compound; space group; case; method; result
BaCu (0001) surface; #194; outermost layer Ba, subsurface 2 Cu; r²SCAN+rVV10; "work of cleavage 39.9 meV Å⁻²; scalar surface stress ½ Tr f (positive if tensile) 0.1 N/m"
Ca3Ge2P4; P21/c; -; r2SCAN; "elastic modulus c11 105 GPa; elastic modulus c12 28.1 GPa; elastic modulus c13 36.2 GPa; elastic modulus c22 106 GPa; elastic modulus c23 35.9 GPa; elastic modulus c33 112 GPa"
La₅CuTi₂O₇S₅ (001) surface; #62; outermost layer S, subsurface a half-occupied layer of La, LaS and O, from the bulk band edges; HSE06; VBM depth below vacuum 5.40 eV
Mg₂Ni₂Ta₂O₉; #165; -; HSE06; maximum absolute local magnetic moment on Ni (atomic-sphere integration) 1.73 Bohr magnetons
BaMn2P2; I4/mmm; -; vdW-DF3-opt2; net magnetization 0.56 μB/atom
Hf₄ZrCu; #123; -; r2SCAN; "average atomic basin volume of hafnium from Bader analysis 20.4 Å3; average atomic basin volume of zirconium from Bader analysis 22.4 Å3; average atomic basin volume of copper from Bader analysis 18.9 Å3"
UNi2As2; P4/nmm; -; r2SCAN; magnitude of the U spin magnetic moment with spin-orbit coupling 2.23 Bohr magnetons
kesterite-type Cu₂ZnGeSe₄; -; -; r²SCAN+rVV10; K0 71 GPa
NiSiGe (Ge content 50%); #62; statistically disordered mixed crystal; r2SCAN; "ΔE_mix 10.5 meV atom⁻¹; interaction parameter Ω 0.084 eV per shared site; density ρ 7.18 g cm⁻³; (V − V_Vegard)/V_Vegard 0.2 %"
spinel CdCr₂Se₄; #227; -; r²SCAN+rVV10; formation enthalpy -0.83 eV atom⁻¹
Mg2AgAlS4; I-42m; (100) surface, 11.3 Å film; HSE06; surface energy 0.86 J m⁻²
Sc₂TaRu₃; #123; -; r2SCAN; "imaginary part of the interband dielectric function at 3 eV 16; imaginary part of the interband dielectric function at 5 eV 15"
HfCo₂Ag; #123; -; r2SCAN; "density of states within about 0.4 eV of the Fermi energy 0.452 states/eV per atom; spin polarization P close to the Fermi level -63.46 %; max. Γ phonon freq. (computed cell) 250.6 cm⁻¹; maximum spin magnetic moment on a single atom 0.798 Bohr magnetons"
PtPd₃; #187; -; HSE06; "density of states within about 0.2 eV of the Fermi energy 1.470 states/eV per atom; Fermi-surface average of vF 3.391 10⁵ m/s"
Sc₂GeSe₄; #1; P1 chemical order, 61% hetero-pairs; PET-OMat-S (machine-learned potential); formation enthalpy -1.23 eV atom⁻¹
MoO₃-II; #11; electron transport; r²SCAN + spin-orbit coupling; "thermoelectric power (TEP) at 900 K with doping of 1e+18 per cubic centimetre -734 μV/K; thermoelectric power (TEP) at 900 K with doping of 1e+19 per cubic centimetre -536 μV/K; thermoelectric power (TEP) at 900 K with doping of 1e+20 per cubic centimetre -339 μV/K; thermoelectric power (TEP) at 900 K with doping of 1e+21 per cubic centimetre -153 μV/K"